Computed values

RbLa2AuS4 [Cmcm] | r²SCAN+rVV10 | electric field gradient Vzz at Rb: 0.90 ×10²¹ V/m² | EFG asymmetry parameter η at the Rb site: 0.53 | absolute value of eQV_zz/h at the rubidium nucleus: 2.89 MHz | highest-frequency Rb NQR line: 1.51 MHz | electric field gradient Vzz at La: 3.18 ×10²¹ V/m² | EFG asymmetry parameter η at the La site: 0.52
C₄H₅BrClN₃ [#2], (001) biaxial strain, ε∥ = +4.5%, ε⊥ = 0 | HISS | calculated lowest direct band-gap energy E_dir: 4.161 eV | hole eff. mass (directional harmonic avg.): 2.877 mₑ